Simulation summary

When MgAlAsTe in P3m1 is calculated with r2SCAN+rVV10, the cell volume (4 atoms) is 98.24 Å³ and the volume per atom is 24.56 Å³. When CoNiSi in Pnma is calculated with SevenNet-l3i5 (machine-learned potential), the cell volume (Z = 4) is 128.9 Å³ and the volume per atom is 10.74 Å³. We ran DFT-r2SCAN on Sc<sub>2</sub>Ti<sub>2</sub>O<sub>7</sub> in C2/m and found that its cell volume is 539.4 Å³ and its number of atoms in the cell is 44. When In<sub>2</sub>PSb in R3m is calculated with PET-OMAD-S (machine-learned potential), the cell volume (hexagonal axes) is 357.3 Å³ and the number of formula units Z is 3. We ran r2SCAN+rVV10 on MgTeBr in P2/m and found that its cell volume (Z = 2) is 167.2 Å³. When W<sub>2</sub>SSe<sub>3</sub> in P3m1 is calculated with r2SCAN+D3(BJ), the cell volume is 119.1 Å³ and the number of formula units Z is 1. We ran DFT-r2SCAN on In2O(PO4) in C2/m and found that its cell volume is 415.0 Å³, its number of atoms in the cell is 32 and its volume per atom is 12.97 Å³. We ran optB86b-vdW on LiH<sub>2</sub>SeI in Pmma and found that its cell volume is 206.9 Å³ and its number of atoms in the cell is 10. When Zr<sub>7</sub>Co<sub>3</sub> in P6<sub>3</sub>mc is calculated with DFT-r2SCAN, the cell volume is 384.4 Å³ and the number of formula units Z is 2. When Al<sub>4</sub>C<sub>2</sub>Sn in R3m is calculated with DFT-PBE, the cell volume (hexagonal axes, Z = 3) is 331.2 Å³ and the volume per atom is 15.77 Å³. We ran DFT-r2SCAN on Ru3Mo3Ni2 in P4mm and found that its cell volume (8 atoms) is 108.6 Å³ and its volume per atom is 13.58 Å³. When PbFeO<sub>2</sub> in P4/mmm is calculated with DFT-PBEsol, the cell volume (4 atoms) is 54.95 Å³. We ran DFT-HSE06 on PbB<sub>26</sub>O<sub>40</sub> in C2 and found that its cell volume (Z = 2) is 1576 Å³. When LiCaNiF6 in C2/c is calculated with r2SCAN+U, the cell volume (36 atoms) is 428.4 Å³. When LiBiS<sub>2</sub> in R-3m is calculated with HSE06+D3, the cell volume (hexagonal axes) is 239.2 Å³ and the number of formula units Z is 3. We ran r2SCAN+D3(BJ)-ATM on GdFeO3-type LaTiO<sub>3</sub> and found that its cell volume is 243.9 Å³ and its number of formula units Z is 4.